DFT-r2SCAN run on LiSi2As3 (space group No. 36) finished: bulk modulus = 56 GPa
r2SCAN+rVV10 run on C7H7MnN7O (space group No. 9) finished: vibrational free energy at 50 K = 183 meV per atom, vibrational free energy at 100 K = 181 meV per atom, vibrational free energy at 200 K = 174 meV per atom, vibrational free energy at 298 K = 162 meV per atom, vibrational free energy at 600 K = 105 meV per atom, vibrational free energy at 1000 K = -11 meV per atom
r2SCAN + spin-orbit coupling run on AlGaZnTeSe3 (space group No. 1), holes in the valence band finished: (PF/τ)_max (300 K, abs(S) ≥ 100 μV/K) = 7.6 ×10¹⁰ W/(m K² s)
SevenNet-0 (machine-learned potential) run on Al3InAsSb3 (space group No. 8), +1% (001) biaxial strain finished: lowest optical phonon frequency at Γ (imaginary shown as negative) = 48.66 cm-1
HSE12 run on Cs2HAuI6 (space group No. 139) finished: computed energy gap = 1.94 eV
DFT-r2SCAN run on Fe4LiNa3O12 (space group No. 146) finished: site magnetic moment (max.) = 2.32 Bohr magnetons, μ0M = 0.00 T, lowest energy among non-FM spin configurations, referenced to FM = -91 meV per magnetic atom
DFT-r2SCAN run on Cu2CdSiSe4 (space group Pmn21) finished: largest electro-optic tensor element rij = 2.33 pm/V, maximum n³r = 56.5 pm/V, highest n³r normalized by the relative permittivity in the field direction = 5.20 pm/V
evGW0@r2SCAN run on Zr3SnO8 (space group P-43m) finished: computed energy gap = 5.95 eV
HISS run on Pt2RhSc (space group No. 123), +2% [100] uniaxial strain finished: computed energy gap = 0.00 eV
DFT-r2SCAN run on Sn2GaAu3 (space group No. 139) finished: product of resistivity and electron mean free path along the least favourable axis = 8.60 ×10⁻¹⁶ Ω m²
r2SCAN+rVV10 run on C13H17Cl2NO (space group No. 4) finished: Vzz(O) = -17.4 ×10²¹ V/m², oxygen electric field gradient (EFG) asymmetry parameter = 0.29, abs(CQ) for O = 10.8 MHz, position of the highest-frequency peak in the oxygen NQR spectrum = 3.18 MHz, Vzz(N) = 2.69 ×10²¹ V/m², nitrogen electric field gradient (EFG) asymmetry parameter = 0.88
r2SCAN+D3(BJ)-ATM run on C10H4Br4N2 (space group No. 9), pressure: 6 GPa finished: computed energy gap = 3.01 eV